| formula | space group | functional | remark | result |
|---|---|---|---|---|
| potassium cyanide | Cc | r2SCAN | - | calculated Eg^dir 5.71 eV |
| KCuOsCl₆ | C2 | HSE06 | - | calculated Eg^dir 1.07 eV |
| Li2ZnGeO4 | Pc | HSE06 | - | calculated Eg^dir 5.12 eV; bandgap calculated with spin–orbit coupling (SOC) 5.12 eV |
| KMg₂BiSe | P2₁/m | HSE06 | - | calculated Eg^dir 2.07 eV |
| Sr₃ZrF₁₀ | Cmcm | HSE06 | - | calculated Eg^dir 8.22 eV; bandgap calculated with spin–orbit coupling (SOC) 8.22 eV |
| MnV₂S₄ | C2/m | HSE06 | - | calculated Eg^dir 1.57 eV |
| C₃H₆IN₃S₂ | C2/c | HSE06 | - | calculated Eg^dir 3.47 eV; bandgap calculated with spin–orbit coupling (SOC) 3.26 eV; calculated minimum vertical band gap in the presence of SOC 3.28 eV |
| Cs₂Pb₂Po(CO₃)F₂ | P3m1 | HSE06 | - | calculated Eg^dir 1.59 eV |
| AgVICl₆ | P1 | r2SCAN+rVV10 | - | calculated Eg^dir 0.73 eV; bandgap calculated with spin–orbit coupling (SOC) 0.63 eV |
| C₆H₈Br₂O₂S | P1̄ | HSE06 | - | calculated Eg^dir 4.33 eV; bandgap calculated with spin–orbit coupling (SOC) 4.31 eV |
| Tl₂Pb₂IrO₆ | P1̄ | HSE06 | - | calculated Eg^dir 0.68 eV |
| SrBi₂O₄ | C2/m | GW (G₀W₀@r2SCAN) | - | calculated Eg^dir 4.32 eV; quasi-particle pole strength at the valence band top 0.75; renormalisation factor Z at the conduction-band minimum 0.82; bandgap calculated with spin–orbit coupling (SOC) 4.04 eV; calculated minimum vertical band gap in the presence of SOC 4.14 eV |
| Na2Mg2Si2O7 | P-31m | r2SCAN | - | calculated Eg^dir 4.93 eV |
| Tb2TeS2 | Immm | HSE06 | 4f levels left out | calculated Eg^dir 2.88 eV; bandgap calculated with spin–orbit coupling (SOC) 2.37 eV; calculated minimum vertical band gap in the presence of SOC 2.80 eV |
| Sr2CdNpO6 | P21/c | HSE06 | - | calculated Eg^dir 3.80 eV |
| GaSn4Sb5 | R3m | r2SCAN+rVV10 | - | calculated Eg^dir 0.66 eV; bandgap calculated with spin–orbit coupling (SOC) 0.09 eV |